| crystal | space group | method | rms vibrational amplitude of Y in the a direction at 298 K [Å] | b-axis RMS displacement of Y at 298 K [Å] | u_rms,∥c(Y, 298 K) [Å] | rms vibrational amplitude of Os in the a direction at 298 K [Å] | b-axis RMS displacement of Os at 298 K [Å] | u_rms,∥c(Os, 298 K) [Å] |
|---|---|---|---|---|---|---|---|---|
| Y4OsBr4 | C2/c | r²SCAN+rVV10 | 0.092 | 0.091 | 0.086 | 0.079 | 0.078 | 0.069 |